Simulation summary

When the cobalt rhodium arsenide CoRhAs2 in Pmn21, No. 31 is calculated with vdW-DF3-opt2, the DOS within ~0.4 eV of EF is 0.564 states/eV per atom.